{"compound": "rhombohedral PtTe", "space_group": "R3̄m", "method": "r2SCAN+rVV10", "(ρλ)_max (worst transport axis) [×10⁻¹⁶ Ω m²]": 16.9}
{"compound": "orthorhombic Ag₃Cu₃Pt₂La₄", "space_group": "Fmm2", "method": "r2SCAN+rVV10", "average DOS within approximately ±0.4 eV of the Fermi level [states/eV per atom]": 0.618}
{"compound": "Ba2TiSi2O8", "space_group": "P4bm", "system": "(100) surface, ending in O over Ba, from the bulk band edges", "method": "HSE06", "VBM depth below vacuum [eV]": 7.35}
{"compound": "tetragonal AlAgSiSe₄", "space_group": "I4̄", "system": "Se-on-Si antisite defect", "method": "r2SCAN+rVV10 with HSE06 band edges", "remark": "further charges may be stable", "FWHM at 300 K of the luminescence from hole capture by a centre of charge -1 [eV]": 0.41}